Ti4AsPN2 (P-6m2) by r²SCAN -> real part ε_1 of the complex permittivity for 633 nm light 1.9, ε_2 at 633 nm 23
TiCo4Ga3 (I4/mmm) by r²SCAN -> real part ε_1 of the complex permittivity for 633 nm light 13, ε_2 at 633 nm 19
Pt2CuAu (R-3m) by r²SCAN -> real part ε_1 of the complex permittivity for 633 nm light -13, ε_2 at 633 nm 20
Hf3Re2Tl (P4/mmm) by r²SCAN -> real part ε_1 of the complex permittivity for 633 nm light 19, ε_2 at 633 nm 21
V4W4Mo3 (C2/m) by r²SCAN -> real part ε_1 of the complex permittivity for 633 nm light -1.3, ε_2 at 633 nm 25
PdAu8Zn2 (C2/m) by r²SCAN -> real part ε_1 of the complex permittivity for 633 nm light -11, ε_2 at 633 nm 9.2
CaLaZn2Ga2 (P-3m1) by r²SCAN -> real part ε_1 of the complex permittivity for 633 nm light -3.8, ε_2 at 633 nm 17
HgOsO4 (C2/c) by r²SCAN+rVV10 -> real part ε_1 of the complex permittivity for 633 nm light 1.9, ε_2 at 633 nm 0.86
Pt6Zn5In (Immm) by r²SCAN -> real part ε_1 of the complex permittivity for 633 nm light -4.9, ε_2 at 633 nm 13
Sc2ZrZn6 (P6/mmm) by r²SCAN -> real part ε_1 of the complex permittivity for 633 nm light -4.4, ε_2 at 633 nm 13
Mg4NiGa (I4/mcm) by r²SCAN -> real part ε_1 of the complex permittivity for 633 nm light -13, ε_2 at 633 nm 16
Ba3Ag4Sn2 (C2/m) by r²SCAN -> real part ε_1 of the complex permittivity for 633 nm light -7.6, ε_2 at 633 nm 12
Y6P2Te3Se (C2/m) by r²SCAN+rVV10 -> real part ε_1 of the complex permittivity for 633 nm light 2.4, ε_2 at 633 nm 5.3
YTh2P3 (Immm) by r²SCAN -> real part ε_1 of the complex permittivity for 633 nm light 5.7, ε_2 at 633 nm 2.7
Ru2HfSi (P4/mmm) by r²SCAN -> real part ε_1 of the complex permittivity for 633 nm light 14, ε_2 at 633 nm 16
La2AgAu3 (Fmmm) by r²SCAN -> real part ε_1 of the complex permittivity for 633 nm light -7.7, ε_2 at 633 nm 7.5
Mg2PdAl3 (P63/mmc) by r²SCAN -> real part ε_1 of the complex permittivity for 633 nm light -13, ε_2 at 633 nm 33
ScMg3Cu8 (R3m) by r²SCAN -> real part ε_1 of the complex permittivity for 633 nm light -14, ε_2 at 633 nm 14
Ca2GaSn4 (I4/mmm) by r²SCAN -> real part ε_1 of the complex permittivity for 633 nm light -22, ε_2 at 633 nm 15
RhTi6N4 (Cmcm) by r²SCAN -> real part ε_1 of the complex permittivity for 633 nm light -4.8, ε_2 at 633 nm 17
RhIrGaAl (P4mm) by r²SCAN -> real part ε_1 of the complex permittivity for 633 nm light 4.1, ε_2 at 633 nm 15
CoPt2 (P-3m1) by r²SCAN -> real part ε_1 of the complex permittivity for 633 nm light -12, ε_2 at 633 nm 25
Ti2NbS6 (C2/m) by r²SCAN+rVV10 -> real part ε_1 of the complex permittivity for 633 nm light 2.3, ε_2 at 633 nm 14
Sc3CNS (P-3m1) by r²SCAN -> real part ε_1 of the complex permittivity for 633 nm light 6.2, ε_2 at 633 nm 6.3
YAg4 (I4/m) by r²SCAN -> real part ε_1 of the complex permittivity for 633 nm light -9.0, ε_2 at 633 nm 21
LaMg5Ag4 (P4/mmm) by r²SCAN -> real part ε_1 of the complex permittivity for 633 nm light -18, ε_2 at 633 nm 18
La6Ge2TeSe3 (C2/m) by r²SCAN+rVV10 -> real part ε_1 of the complex permittivity for 633 nm light 4.7, ε_2 at 633 nm 7.3
Rh6CuZn5 (Immm) by r²SCAN -> real part ε_1 of the complex permittivity for 633 nm light -2.0, ε_2 at 633 nm 11
Mg5Ga2Bi (I4/mcm) by r²SCAN -> real part ε_1 of the complex permittivity for 633 nm light -3.1, ε_2 at 633 nm 29
Sc2CuIn (Fm-3m) by r²SCAN -> real part ε_1 of the complex permittivity for 633 nm light 1.6, ε_2 at 633 nm 16
NbTeSe4 (C2/c) by r²SCAN+rVV10 -> real part ε_1 of the complex permittivity for 633 nm light 9.0, ε_2 at 633 nm 17
Sc5HfAl6 (Immm) by r²SCAN -> real part ε_1 of the complex permittivity for 633 nm light -0.19, ε_2 at 633 nm 30